| Crystal | Method | Remark | Electron barrier [eV] | Hole barrier [eV] |
|---|---|---|---|---|
| Ge(111)–NbSn2 interface | r2SCAN with HSE06 band edges | this method failed its lab check | 0.61 | 0.04 |
| MgAg(110) on a GaSe(0001) (P63/mmc) substrate | r2SCAN+rVV10 with HSE06 band edges | this method failed a lab check: a barrier's change between two metals on one substrate | 0.26 | 1.53 |